Compound, Symmetry, Functional, Remark, Mixing enthalpy with respect to P-62m Hf3Co2Au3 and P-62m Hf3Co2Cu3 [meV per atom]
orthorhombic Hf3Co2Cu2Au, Ama2, r²SCAN+rVV10, doubtful: it includes the strain energy of another functional's geometry, -11.77